{"compound": "Bi2ZrS5", "space_group": "Cmcm", "method": "r2SCAN + spin-orbit coupling", "valence-band spin-splitting energy [meV]": 0.00, "VB spin-splitting coefficient α [eV Å]": 0.00, "spin-orbit-induced spin splitting in the conduction band [meV]": 0.00, "conduction band spin splitting parameter αc [eV Å]": 0.00}
{"compound": "BiAuOS", "space_group": "P2_1", "method": "r2SCAN + spin-orbit coupling", "valence-band spin-splitting energy [meV]": 34, "VB spin-splitting coefficient α [eV Å]": 0.51, "spin-orbit-induced spin splitting in the conduction band [meV]": 85, "conduction band spin splitting parameter αc [eV Å]": 0.56}